DFT results

When Y2MnSe4 (space group Fd-3m) is calculated with r2SCAN+rVV10, the calculated energy band gap is 1.51 eV.
When tetragonal SnIrNiTi (space group No. 119) (on the lattice of TiIrRhSn) is calculated with hybrid DFT (HSE06) (remark: doubtful: differences from other cells or methods may come from unequal k-meshes, smearings or other settings), the lowest zone-centre optic mode frequency (negative when imaginary) is 128.2 cm-1.
When trigonal SnSiSe$_3$ (space group No. 162) is calculated with r2SCAN+rVV10, the calculated energy band gap of an isolated layer is 0.00 eV.
We ran hybrid DFT (HSE06) on orthorhombic In$_2$FeLi$_3$O$_6$ (space group No. 70) and found that its calculated minimum direct energy gap is 3.77 eV, its ρ$_{calc}$ is 5.42 g/cc and its signed distance to the hull of all other phases (positive above) is 28 meV/atom.
We ran DFT (r2SCAN) on orthorhombic MnV$_5$ (space group No. 74) and found that its vanadium 3d occupation number per atom is 4.0, its barycentre of the filled part of the V 3d band referenced to the Fermi energy is -1.46 eV, its manganese 3d occupation number per atom is 5.9 and its barycentre of the filled part of the Mn 3d band referenced to the Fermi energy is -2.08 eV.
We ran HSE06 with spin–orbit coupling on electrons in LaWN3 (space group R3c) and found that its S (600 K, doping 1e+18 cm⁻³) is -694 μV/K, its S (600 K, doping 1e+19 cm⁻³) is -496 μV/K, its S (600 K, doping 1e+20 cm⁻³) is -299 μV/K and its S (600 K, doping 1e+21 cm⁻³) is -120 μV/K.
We ran hybrid DFT (HSE06) on monoclinic PaNiCsTe$_3$ (space group No. 11) and found that its maximum absolute local magnetic moment on Ni (atomic-sphere integration) is 0.86 Bohr magnetons and its maximum absolute local magnetic moment on Pa (atomic-sphere integration) is 0.72 Bohr magnetons.
When tetragonal AlFe$_4$Ti$_5$ (space group No. 123) is calculated with DFT (r2SCAN), the 400–700 nm absorption cross section per volume of a sphere in water in the small-particle limit is 11 μm²/μm³ and the 700–1350 nm absorption cross section per volume of a sphere in water in the small-particle limit is 4.8 μm²/μm³.
We ran DFT (r2SCAN) on orthorhombic WNbBa$_2$N$_5$ (space group No. 36) and found that its stiffness coefficient c$_{11}$ is 219 GPa, its stiffness coefficient c$_{12}$ is 67.0 GPa, its stiffness coefficient c$_{13}$ is 42.3 GPa, its stiffness coefficient c$_{22}$ is 109 GPa, its stiffness coefficient c$_{23}$ is 83.0 GPa and its stiffness coefficient c$_{33}$ is 113 GPa.
We ran r2SCAN+rVV10 on ZnSnP$_2$(101) (I$\bar{4}$2d)/AgInS$_2$(101) (I$\bar{4}$2d), coincidence cell 2 (remark: this method missed its lab check) and found that its valence band discontinuity ΔE$_v$ (positive if higher in the film) is 0.40 eV and its conduction band discontinuity ΔE$_c$ (positive if higher in the film) is 0.89 eV.
We ran r2SCAN shifted to the HSE06 gap on CdThTeO6 (space group P-31c) and found that its energy at which direct absorption first reaches 1 per micrometre is 5.10 eV, its calculated onset–gap separation (E$_{onset}$ − E$_{gap}$) is 0.50 eV, its energy at which direct absorption first reaches 10 per micrometre is 6.03 eV, its α at 589 nm (direct transitions only) is 0.00 per μm and its photovoltaic efficiency limit of a 0.5 μm film from direct optical transitions is 0.0 %.
When hexagonal Au$_2$Ca (space group No. 194) is calculated with DFT (r2SCAN), the Ca 3d contribution to N(E$_F$) in states per eV per Ca atom is 0.25 and the Au 5d contribution to N(E$_F$) in states per eV per Au atom is 0.048.